Simulation summary

Formula  Symmetry  Functional  Result
SnTlTi6C2  Fm-3m  DFT (PBEsol)  unit cell volume 593.1 Å³; number of atoms in the cell 40; volume per atom 14.83 Å³
Bi2InSr  P4/mmm  r2SCAN+D4  unit cell volume 123.5 Å³; number of formula units Z 1